Calculated properties

formula  space group  theory  density of states at the Fermi level [per eV per atom]
cubic ZnNi2Ge  Fm-3m, #225  r²SCAN  0.44
Cs3Pu4Br12  Im-3  r²SCAN+U  0.67
tetragonal Au4Sc3  I4/mmm, #139  r²SCAN  0.43
cubic PdNiLi2H6  Fm-3m, #225  r²SCAN  0.12
tetragonal RuVNb  P4/nmm, #129  r²SCAN  0.72
trigonal In2La3Ge  P-3m1, #164  r²SCAN  0.46
Sc4Bi3Se  Cmmm  r²SCAN+rVV10  0.33
triclinic Nb5O9  P-1, #2  r²SCAN  0.18
tetragonal Pt14MnTi  P4/mmm, #123  r²SCAN  1.11
Au4Sn5Bi  Immm  r²SCAN  0.45
Fe2Co7Ni  C2/m  r²SCAN  0.84
hexagonal SnIrZr  P-62m, #189  r²SCAN  0.15
tetragonal Zn2PtIr  P4/mmm, #123  r²SCAN  0.24
Sc4NiPd2  R-3m  r²SCAN  0.70
rhombohedral Fe3CrHf2  R-3m, #166  r²SCAN  0.78
tetragonal AuAgIrLa2  P4/nmm, #129  r²SCAN  0.55